Computed values

PET-OMat-S (machine-learned potential) predicts that zinc blende ZnSe has a unit cell volume of 189.1 Å³, a number of formula units Z of 4 and a volume per atom of 23.64 Å³.

r²SCAN+U gives tetragonal TiNbF6 (space group #139) a unit cell volume of 265.4 Å³ and a number of atoms in the cell of 16.

DFT (PBEsol) predicts that Cu3Au-type TaIr3 has a cell volume V of 58.65 Å³, a number of atoms in the cell of 4 and a volume per atom of 14.66 Å³.

DFT (r2SCAN) predicts that Hf2RuGe (space group P21/m) has a unit cell volume of 147.1 Å³ and a number of formula units Z of 2.

DFT (r2SCAN) gives monoclinic Hf3Al7 (space group #12) a cell volume (Z = 2) of 345.0 Å³.

vdW-DF3-opt2 predicts that Li4Bi2O (space group Cmmm) has a unit cell volume of 2390 Å³ and a number of atoms in the cell of 140.

WC predicts that paraelectric lithium metatantalate has a volume of the conventional unit cell (hexagonal axes, 30 atoms) of 319.3 Å³ and a volume per atom of 10.64 Å³.

DFT (PBEsol) predicts that rokühnite (H4FeO2Cl2) has a cell volume of 211.8 Å³ and a number of atoms in the cell of 18.

r²SCAN+rVV10 gives trigonal WRe3ON7H4 (space group #156) a volume of the unit cell (16 atoms) of 144.6 Å³.

DFT (r2SCAN) gives hexagonal ZnTaSi2N4 (space group #187) a volume of the conventional unit cell (Z = 1) of 92.16 Å³.

r²SCAN+rVV10 predicts that orthorhombic MgSnSe2 (space group #62) has a volume of the conventional unit cell (Z = 4) of 431.4 Å³.

r²SCAN+D3 predicts that antifluorite dilithium sulfide (space group #225) has a unit-cell volume (12 atoms) of 178.6 Å³.

MS-B86bl predicts that tetragonal NbVFe2Sb2 (space group #115) has a conventional cell volume (Z = 1) of 99.43 Å³.

PET-MAD-S 1.6 (machine-learned potential) predicts that RbCaSbCl6 (space group P312) has a unit cell volume (Z = 1) of 308.2 Å³ and a volume per atom of 34.25 Å³.

DFT (r2SCAN) gives monoclinic LaRuIn (space group #12) a cell volume V (Z = 4) of 284.3 Å³.

PET-OMat-S (machine-learned potential) predicts that Hg2PBr (space group R3m) has a conventional cell volume (hexagonal axes, 12 atoms) of 379.0 Å³ and a volume per atom of 31.59 Å³.

DFT (r2SCAN) gives orthorhombic BaNbO2N (space group #26) a volume of the unit cell of 144.5 Å³, a number of atoms in the cell of 10 and a volume per atom of 14.45 Å³.

hybrid DFT (HSE06) gives tetragonal Ti2Cu2Si2AsP (space group #99) a volume of the unit cell of 112.1 Å³ and a number of atoms in the cell of 8.

vdW-DF3-opt1 gives tetragonal Sc3Ir2Cu (space group #123) a volume of the conventional unit cell (Z = 1) of 98.44 Å³ and a volume per atom of 16.41 Å³.

optB86b-vdW gives InC (space group P63/mmc) a unit cell volume of 65.47 Å³ and a number of formula units Z of 2.

MACE-MPA-0+D3(BJ) (machine-learned potential) predicts that trigonal Tl2Ga2Se3Te (space group #156) has a unit cell volume of 222.6 Å³, a number of atoms in the cell of 8 and a volume per atom of 27.82 Å³.

r²SCAN+rVV10 gives rhombohedral Ge2InSbSe5 (space group #160) a volume of the conventional unit cell (hexagonal axes) of 678.6 Å³ and a number of atoms in the cell of 27.

PET-OMat-S (machine-learned potential) predicts that tetragonal PtCo3Ag3Cu (space group #115) has a cell volume V of 113.7 Å³ and a number of formula units Z of 1.

DFT (r2SCAN) predicts that Mo2S3 (space group P21/m) has a volume of the unit cell (10 atoms) of 166.9 Å³.

PET-OMat-S (machine-learned potential) gives trigonal BaAl2Ge2O8 (space group #147) a unit cell volume (Z = 1) of 210.6 Å³ and a volume per atom of 16.20 Å³.

DFT (r2SCAN) predicts that cubic PbTiO3 (space group Pm-3m) has a volume of the unit cell (Z = 1) of 61.15 Å³.

rev-vdW-DF2 predicts that Sn5Ge3O8 (space group P4mm) has a volume of the unit cell (16 atoms) of 264.2 Å³.

DFT (r2SCAN) predicts that hexagonal MnCoAs (space group #189) has a cell volume V of 118.4 Å³ and a number of atoms in the cell of 9.

DFT (LDA) gives L10 ZnPt a cell volume V (2 atoms) of 27.09 Å³.

HSE06+D3 gives NiInSb2 (space group I-42d) a volume of the unit cell (Z = 4) of 398.1 Å³.

DFT (PBE) gives orthorhombic Cs2Au2I3Cl3 (space group #42) a unit-cell volume of 1599 Å³ and a number of formula units Z of 4.

rev-vdW-DF2 predicts that InGa3S4 (space group R3m) has a volume of the conventional unit cell (hexagonal axes) of 551.7 Å³, a number of atoms in the cell of 24 and a volume per atom of 22.99 Å³.